Computed values

Compound	Symmetry	Functional	Shortest center-to-vertex distance in the Cd coordination polyhedron [Å]	Maximum first-shell Cd–neighbour separation r_max [Å]
Cd3MgZn2Se5Te	Cm	HSE	2.638	2.818